Within r2SCAN+SOC, CdPbSe4Sn2 in #10 (+0.75% uniaxial strain along [100]) is found to have a volume of 26.8 Å³ per atom.
Within r2SCAN with HSE06 band edges, S-site N in ordered MgSe0.2S0.8 in #139 (site 4e at 0 0 0.3, in the growth that favours it most) is found to have a formation energy in the +1 charge state with the Fermi level at the valence band maximum of 2.10 eV, a formation energy in the 0 charge state with the Fermi level at the valence band maximum of 2.22 eV and a formation energy in the -1 charge state with the Fermi level at the valence band maximum of 2.91 eV.
Ni7Pt5 in #3 was studied in r²SCAN, where its magnetisation μ0M equals 0.56 T and its electron spin polarisation at εF equals -63 %.
Within B3LYP, CsLu7S11 in Cmce is found to have a formation enthalpy of -2.31 eV atom⁻¹.